Calculated properties

| compound | symmetry | case | theory | share of the lattice thermal conductivity that is tunnelling between modes at 300 K by the Boltzmann equation in a learned potential [%] | share of the heat-carrying phonons' scattering that is by four-phonon collisions at 300 K by the Boltzmann equation in a learned potential [%] | free path beyond which half of the heat is carried at 300 K by the Boltzmann equation in a learned potential [nm] | lattice thermal conductivity along a at 300 K by the Boltzmann equation in a learned potential [W/(m K)] | lattice thermal conductivity along b at 300 K by the Boltzmann equation in a learned potential [W/(m K)] | lattice thermal conductivity along c at 300 K by the Boltzmann equation in a learned potential [W/(m K)] |
|---|---|---|---|---|---|---|---|---|---|
| NaZnVO4 | R-3 | temperature: 300 | Boltzmann equation in PET-MAD, on a structure that the potential relaxed and DFT didn't | 59.41 | 34.8 | 2.2 | 0.91 | 0.91 | 0.92 |
| Zr$_{2}$Co$_{2}$SnTe | #115 | temperature: 300 | Boltzmann equation in PET-MAD, on a structure that the potential relaxed and DFT didn't | 1.20 | 3.8 | 31.4 | 15.81 | 15.81 | 16.08 |
| ZnPtF$_{6}$ | #148 | temperature: 300 | Boltzmann equation in PET-OMat, on a structure that the potential relaxed and DFT didn't | 4.84 | 9.5 | 23.5 | 4.87 | 4.87 | 6.85 |